Within r2SCAN, trigonal Ho2O2S in P-3m1 is found to have a percent change of axes for 1 percent of volume (a) of 0.32 and a percent change of axes for 1 percent of volume (c) of 0.36. orthorhombic YMnGaO5 in Pbam was studied in r²SCAN+U, where its bulk modulus equals 189 GPa. monoclinic YAl3O6 in C2/c was studied in r²SCAN+U ΔSCF, scaled to measurement, where its estimated energy of Ce³⁺'s lowest 4f-5d absorption equals 3.35 eV. Within r2SCAN, orthorhombic HoCoC2 in Amm2 is found to have an interband ε2 (3 eV) of 12 and an interband ε2 (5 eV) of 5.6.